DFT results

Ca2HfZrO6 (space group P4/mmm) by LDA → unit cell volume 132.8 Å³, number of atoms in the cell 10
CsK2 (space group P6_3/mmc, #194) by GGA-PBE → unit cell volume (12 atoms) 1061 Å³